{"formula": "ordered Ge0.5Si0.5O2", "sg": "P2, no. 3", "xc": "DFT-r2SCAN", "mean distance from the Ge site to its 4 nearest neighbours [Å]": 1.737}